DFT-HSE06 predicts that ZnSrSO5 (C2/c) has a cell volume of 353.1 Å³, a number of atoms in the cell of 32 and a volume per atom of 11.03 Å³. DFT-PBE gives L10 PtCo (P4/mmm) a cell volume (Z = 1) of 26.98 Å³ and a volume per atom of 13.49 Å³. HSE06+D3 gives POCl (P4/nmm) a cell volume (Z = 2) of 87.39 Å³. DFT-r2SCAN predicts that CaBiIrO6 (P-31c) has a cell volume of 238.7 Å³ and a number of formula units Z of 2. DFT-r2SCAN predicts that hP12-WB2 (P6_3/mmc) has a cell volume of 109.6 Å³ and a number of formula units Z of 4. PET-OMat-S+D3(BJ) (machine-learned potential) predicts that HgCd4Se2Te3 (Imm2) has a cell volume of 645.5 Å³, a number of formula units Z of 2 and a volume per atom of 32.28 Å³. PET-MAD-S 1.6 (machine-learned potential) gives AlIn2N3 (Cmc2_1) a cell volume of 326.0 Å³ and a number of formula units Z of 4. DFT-r2SCAN gives Cd3CaO4 (Cmmm) a cell volume (16 atoms) of 210.7 Å³. DFT-PBEsol gives WPO4F (C2/c) (remark: doubtful: the cells may be in different spin or electronic states, so their differences needn't come from the stated change) a cell volume of 372.4 Å³ and a number of atoms in the cell of 28. DFT-PBEsol predicts that rutile MnF2 has a cell volume of 77.10 Å³ and a number of atoms in the cell of 6. PET-OMat-S (machine-learned potential) predicts that GaFe2 (Cmmm) has a cell volume of 75.95 Å³ and a number of atoms in the cell of 6. r2SCAN+U gives MnBiO3 (R-3) a cell volume (hexagonal axes, Z = 6) of 371.7 Å³. r2SCAN+rVV10 gives C6H12O6Re2S2 (P-1) a cell volume (28 atoms) of 305.3 Å³. SevenNet-0 (machine-learned potential) gives FeRh (Pmma) (remark: not the ground state) a cell volume of 53.64 Å³, a number of formula units Z of 2 and a volume per atom of 13.41 Å³. vdW-DF3-opt1 gives MgZrN2 (P3m1) a cell volume of 50.48 Å³ and a number of atoms in the cell of 4. DFT-r2SCAN gives Ir2Sc2B (Cmcm) a cell volume of 290.2 Å³ and a number of atoms in the cell of 20. DFT-r2SCAN gives HfSiAs (Pnma) a cell volume (Z = 4) of 212.3 Å³ and a volume per atom of 17.69 Å³. DFT (LDA) gives Ni3V (P6_3/mmc) a cell volume (8 atoms) of 83.54 Å³ and a volume per atom of 10.44 Å³. SOGGA predicts that Nb3C2 (P4/mbm) has a cell volume (10 atoms) of 117.2 Å³ and a volume per atom of 11.72 Å³. DFT (LDA) gives Rh2ZnGe (P4/mmm) a cell volume (Z = 1) of 52.76 Å³. AM05 gives GaBAs2 (R3m) a cell volume (hexagonal axes) of 216.0 Å³ and a number of formula units Z of 3. DFT-r2SCAN gives MnPd8Cu2 (C2/m) a cell volume (22 atoms) of 315.3 Å³. DFT-PBEsol gives cubic perovskite PbSnO3 (Pm-3m) a cell volume (5 atoms) of 67.69 Å³. r2SCAN+rVV10 predicts that KPdAs (C2/m) has a cell volume (Z = 4) of 301.8 Å³. SevenNet-l3i5 (machine-learned potential) gives LaInSb (I41md) a cell volume (Z = 4) of 385.3 Å³. DFT-PBEsol predicts that NbNi2Pt3Al2 (P3m1) has a cell volume of 113.9 Å³ and a number of atoms in the cell of 8. PET-MAD-S 1.6 (machine-learned potential) gives AlSr (P6_3/mmc) a cell volume of 296.4 Å³ and a number of atoms in the cell of 8. DFT-r2SCAN gives Ti2ScN3 (P-3m1) a cell volume (Z = 2) of 120.5 Å³. SevenNet-l3i5 (machine-learned potential) predicts that In5BN6 (Cm) has a cell volume of 334.8 Å³ and a number of atoms in the cell of 24. PET-OMAD-S (machine-learned potential) predicts that Hg2Mg5S4Se3 (R3m) has a cell volume (hexagonal axes, Z = 3) of 1042 Å³. DFT-r2SCAN gives ordered Hf0.25Ti0.75Ge0.25Si1.75 (P-1) a cell volume (24 atoms) of 352.8 Å³. PET-OMat-S (machine-learned potential) predicts that Zn3HgSSeTe2 (Fmm2) has a cell volume (64 atoms) of 1744 Å³ and a volume per atom of 27.24 Å³.